Simulation summary

With r²SCAN with HSE06 band edges, we obtain for an oxygen-site vacancy (v(O)) in LiVO₂(TeO₃) in P2₁2₁2₁, orthorhombic (lattice site 4a (0.18 0.68 0.08), growth environment most favourable for its incorporation) (remark: further charges may be stable) an E_form at the VBM (q = +2) of -3.85 eV, an E_form at the VBM (q = +1) of -1.57 eV and an E_form at the VBM (q = 0) of 1.91 eV.
Calculations on Dy on Cu's site in BaCu2O2 in I41/amd (in the growth that favours it most) with r²SCAN with HSE06 band edges (remark: further charges may be stable) yield an E_form at the VBM (q = +2) of 0.48 eV, an E_form at the VBM (q = +1) of 2.17 eV and an E_form at the VBM (q = 0) of 4.23 eV.